DFT results

Compound; Symmetry; Theory; Result
Fe₂TaN₃; #36; r2SCAN; unit cell volume (Z = 4) 284.4 Å³
K2RhCl6; Fm-3m; r2SCAN+rVV10; volume of the unit cell (Z = 4) 877.3 Å³